DFT results

| formula | space group | case | theory | result |
|---|---|---|---|---|
| stibnite Sb2S3 | Pnma | Sb interstitial (Sb(i)) | HSE06 | transition level above valence band (+3/+1) 0.94 eV; transition level below conduction band (+3/+1) 0.89 eV; transition level above valence band (+1/-1) 1.43 eV; transition level below conduction band (+1/-1) 0.41 eV |
| BaP4Te2 | Pnma | S on the P site (S(P)), site 4c at 0.1 0.25 0.67 | DD-RSH-CAM | transition level above valence band (+1/-1) 1.04 eV; transition level below conduction band (+1/-1) 0.68 eV |